Calculated properties

Calculations on Ag<sub>5</sub>AsSe<sub>4</sub> (P1) with r2SCAN+rVV10 yield a mean atomic volume of 22.2 A^3/atom.
Calculations on Sr<sub>3</sub>Ga<sub>9</sub>Al<sub>2</sub> (Immm) with r2SCAN yield a heat of formation of -0.38 eV/atom.